1. Li3Al(BO3)2 [P-1], at 600 K: r²SCAN wavenumber below which modes carry 50% of the heat in a polycrystal with 100 nm grains 87 cm-1, wavenumber below which modes carry 90% of the heat in a polycrystal with 100 nm grains 432 cm-1
2. hexagonal Mn₅Ge₃ [No. 193]: r²SCAN phonon cutoff frequency 347 cm-1, average phonon frequency 185 cm-1, Debye temperature from the mean phonon frequency 354 K, largest phonon DOS gap 0 cm-1, zero-point vibrational energy 34.4 meV atom⁻¹, cV(298 K) 0.377 J/(g K)
3. calcite-type gallium borate: r²SCAN strongest infrared line wavenumber 1249 cm-1, integrated molar absorption coefficient of the strongest IR band 2542 km/mol, total IR intensity 4253 km/mol, frequency of the highest polar LO mode 1421 cm-1
4. zinc-blende AlP [F-43m], Si on Al's site: HSE (remark: further charges may be stable) transition level ε(+/0) measured from the VBM 2.24 eV, transition level ε(+/0) measured down from the CBM 0.05 eV